Calculated properties

| Crystal | Symmetry | Method | Volume of the conventional unit cell (16 atoms) [Å³] |
|---|---|---|---|
| TlKH₂Cl₄ | I422 | r²SCAN | 386.4 |